Computed values

Sc2Co2In (Cmmm) by r2SCAN meta-GGA -> density of states at the Fermi energy 0.41 per eV per atom
Cu2MnCl4 (Cmmm) by r²SCAN+U shifted to the HSE06 gap -> index of refraction along a at a wavelength of 589 nm 1.97, refractive index along the b axis at 589 nm 2.01, index of refraction along c at a wavelength of 589 nm 2.00
V2O3F3 (P1) by r²SCAN+U -> mean atomic volume 12.5 Å3/atom
CsPrS2 (R-3m), Pr_Cs center, under the most favorable growth conditions for the defect by r²SCAN+rVV10 with HSE06 band edges (remark: further charges may be stable) -> ΔHf (EF = E_VBM + Eg/2) -0.17 eV
GaSnBiTe (R3m) by r²SCAN+rVV10 -> Bi 6s PDOS per atom integrated over occupied states 1.8, occupied Bi 6s band center relative to the Fermi level -10.78 eV, Bi 6p PDOS per atom integrated over occupied states 3.2, occupied Bi 6p band center relative to the Fermi level -2.50 eV, Te 5s PDOS per atom integrated over occupied states 1.7, occupied Te 5s band center relative to the Fermi level -11.89 eV
K3Ac3NpS8 (R-3m) by r²SCAN+rVV10 shifted to the HSE06 gap -> static refractive index n(0) 2.02, ε∞ 4.06, optical constant n at 589 nm 2.08, birefringence in the long-wavelength limit 0.130, birefringence (λ = 589 nm) 0.152, Abbe number Vd 20
Y2O3 (R-3c) by r2SCAN meta-GGA -> density 5.15 g/cm^3, energy above the convex hull of competing phases 50 meV atom⁻¹, atomisation energy per atom 7.17 eV/atom [experimental value: Y2O3 (Ia-3): cohesive energy = 6.92 eV per atom; Y2O3 (cubic, Ia-3): density = 5.03 g/cm³ (X-ray density)]
AlSn4Se6 (P1) by HSE06 hybrid DFT -> calculated bandgap energy 0.80 eV